Computed values

GGA-PBE predicts that AgRh3 (#221) (remark: doubtful) has a total magnetic moment per atom of 0.17 μB per atom.
r²SCAN gives Na4Mg3Te (P321) a total magnetic moment per atom of 0.00 μB per atom.
r²SCAN predicts that alpha-SrCN2 has a total magnetic moment per atom of 0.00 μB per atom.
r²SCAN predicts that Ti2Be (I4/mcm) has a total magnetic moment per atom of 0.00 μB per atom.
r²SCAN gives Sc2Se3 (#162) a total magnetic moment per atom of 0.00 μB per atom.
r²SCAN gives GdLu3S6 (P21/m) (remark: the magnetic order is undecided) a total magnetic moment per atom of 0.70 μB per atom.
GGA-PBEsol predicts that Dy2Rh2CdBi2 (#115) (remark: 4f moments left out) has a total magnetic moment per atom of 0.00 μB per atom.
r²SCAN predicts that SrZn5 (P6/mmm) has a total magnetic moment per atom of 0.00 μB per atom.
r²SCAN gives Y2CF (#164) a total magnetic moment per atom of 0.00 μB per atom.
r2SCAN+rVV10 gives LaBiTe2 (#166) a total magnetic moment per atom of 0.50 μB per atom.
r2SCAN+rVV10 predicts that RbNi3O6 (#12) (remark: the magnetic order is undecided) has a total magnetic moment per atom of 0.00 μB per atom.
r²SCAN predicts that Mn3GeN (#221) has a total magnetic moment per atom of 0.72 μB per atom. Experimentally, Mn3GeN (T4 tetragonal, I4/mcm) has a saturation moment per atom of 0.158 μB (approximate, extrapolated to 0 K and infinite field).
r2SCAN+U predicts that LiFe(AsO4)F (#2) has a total magnetic moment per atom of 0.00 μB per atom.
r²SCAN predicts that Cs2NaAgCl6 (Fm-3m) has a total magnetic moment per atom of 0.00 μB per atom.
r2SCAN+U+rVV10 gives AgMnCl3 (Pm-3m) a total magnetic moment per atom of 0.00 μB per atom.
GGA-PBE gives Tl6SbI3 (Fm-3m) a total magnetic moment per atom of 0.00 μB per atom.